Simulation summary

[HSE06+D3] AlSb in F-43m: magnetic moment = 0.00 μB per formula unit
[r²SCAN] hexagonal HfCoSn in P-62m, #189: magnetic moment = 0.00 μB per formula unit